DFT results

At the hybrid DFT (HSE06) level, a W substitutional on Zr in tetragonal ZrO2 shows a transition level above valence band (-3/-4) of 5.21 eV and a transition level below conduction band (-3/-4) of 0.51 eV.
At the r2SCAN+U+rVV10 level, KGe2VCl8 (No. 2) shows a mean Bader basin volume (K) of 22.6 Å³, a mean Bader basin volume (Ge) of 18.6 Å³, a mean Bader basin volume (V) of 9.2 Å³ and a mean Bader basin volume (Cl) of 29.4 Å³.
According to DFT (r2SCAN), SrCaAuSi3 (strontium calcium gold silicide) (No. 69) has a states at the Fermi level of 0.12 per eV per atom.
According to r2SCAN+rVV10, a BeTe(110)/Bi12GeO20(110) junction has a work of separation of 0.705 J/m², a shortest distance across of 1.49 Å and an interface dipole of 1.18 eV.
According to DFT (r2SCAN), the Rh-Cd-Ga compound Rh2CdGa (No. 123) has a quadrupole coupling size (Ga) of 4.99 MHz and a highest NQR line (Ga) of 2.50 MHz.
At the HSE06 + spin-orbit coupling level, p-type conduction in PtSi3P2 (No. 1) shows a highest power factor over relaxation time (300 K) of 10 ×10¹⁰ W/(m K² s), a highest power factor over relaxation time (600 K) of 29 ×10¹⁰ W/(m K² s) and a highest power factor over relaxation time (900 K) of 48 ×10¹⁰ W/(m K² s).
At the DFT (PBEsol) level, LaCuO3 (Ama2) shows a shear modulus (Hill average) of 53.85 GPa, a Young's modulus (Hill average) of 141.2 GPa, a Poisson's ratio (Hill average) of 0.311, a longitudinal speed of sound in a polycrystal of 5.678 km/s, a transverse speed of sound in a polycrystal of 2.971 km/s and an elastic Debye temperature of 414.2 K.
At the MACE-MPA-0 (machine-learned potential) level, the Ir-Cu-Pd compound Ir10CuPd (No. 187) shows an elastic constant C44 of 79.98 GPa, a Poisson's ratio (Hill average) of 0.334, a longitudinal speed of sound in a polycrystal of 4.951 km/s, a transverse speed of sound in a polycrystal of 2.473 km/s and an elastic Debye temperature of 340.0 K.
At the DFT (r2SCAN) level, the Zr-V-Mn compound Zr2V3Mn (No. 166) shows a nearest neighbours (V–Mn) of 2.58 Å and a nearest neighbours (Zr–V) of 3.02 Å.
At the DFT (r2SCAN) level, a neutral Y vacancy in YNiO3 (R-3c) (40-atom cell) shows a density of states within about 0.4 eV of the Fermi level of 0.196 states/eV per atom, a net spin moment of the cell of 4.999 μB and a largest spin moment on one atom of 0.906 μB.
At the DFT (r2SCAN) level, Sr2GaSnS5 (strontium gallium tin sulfide) (No. 36) shows a bulk modulus of 47 GPa.
At the DFT (r2SCAN) level, MoAlSi (molybdenum aluminum silicide) (No. 151) shows a density of 5.89 g/cm³, an energy above competing phases of 17 meV/atom and a states at Fermi level of 0.55 per eV per atom.
According to DFT (r2SCAN), PbBa2B6O12 (No. 167) (at T = 300 K) has a median speed (heat carriers) of 2.1 km/s.
According to G0W0 with spin-orbit coupling, B4AsP3 (I-42m) has a computed band gap of 2.05 eV.
According to DFT (r2SCAN), AuCsTe2Se (No. 15) has a mean distance from Se to its 2 nearest neighbours of 2.624 Å and a mean distance from Te to its 2 nearest neighbours of 2.615 Å.
According to DFT (r2SCAN), YCoSi2 (yttrium cobalt silicide) (No. 63) has an electron phonon coupling lambda of 0.48, a three lowest branches share of lambda of 34 %, a superconducting temperature of 1.1 K, a superconducting temperature anisotropic of 1.2 K, a superconducting temperature by McMillan's formula of 1.3 K and a superconducting temperature by Allen and Dynes formula of 1.3 K.
According to DFT (r2SCAN), ZnGaAlSe4 (zinc gallium aluminum selenide) (No. 82) (remark: signs depend on the cell's orientation) has a piezoelectric stress coefficient (e14) of 0.08 C/m², a piezoelectric stress coefficient (e15) of 0.01 C/m², a piezoelectric stress coefficient (e31) of -0.01 C/m² and a piezoelectric stress coefficient (e36) of 0.08 C/m².
According to DFT (r2SCAN), double perovskite TaAlSr2O6 (No. 225) (8 GPa) has a computed band gap of 4.17 eV.
At the DFT (r2SCAN) level, the Ca-Zn-Al compound CaZn4Al2 (No. 139) shows a permittivity at 633 nm (ε1) of -21 and a permittivity at 633 nm (ε2) of 30.
At the DFT (r2SCAN) level, Y2ScAu (Imm2) shows a plasma frequency of 3.25 eV, a rms Fermi velocity of 3.59 ×10⁵ m/s, a resistivity times mean free path of 18.0 ×10⁻¹⁶ Ω m², a lowest plasma frequency of 2.83 eV, a highest plasma frequency of 3.82 eV and a resistivity times mean free path along best axis of 15.4 ×10⁻¹⁶ Ω m².
According to DFT (r2SCAN), the Sc-Mg-In compound Sc3MgIn4 (No. 139) has a reflectance (450 nm) of 52 %, a reflectance (550 nm) of 51 %, a reflectance (633 nm) of 52 % and a reflectance (650 nm) of 52 %.
At the r2SCAN+rVV10 level, Li3YAc2Se6 (lithium yttrium actinium selenide) (No. 12) shows a field gradient Vzz (Y) of -1.62 ×10²¹ V/m², a field gradient's asymmetry (Y) of 0.75, a field gradient Vzz (Ac) of -11.6 ×10²¹ V/m² and a field gradient's asymmetry (Ac) of 0.67.
According to r2SCAN+rVV10, Na3TcCl8 (sodium technetium chloride) (No. 21) has a computed whole band gap of the insulating spin of 2.02 eV.
At the optB88-vdW level, Lu2C3N6 (No. 12) shows a computed band gap of 2.36 eV.